Computed values

According to HSE06+BSE, Na₂LiRhCl₆ (sodium lithium rhodium chloride) (space group R3) has an excitation energy of the lowest-lying bright excitonic state of 2.959 eV.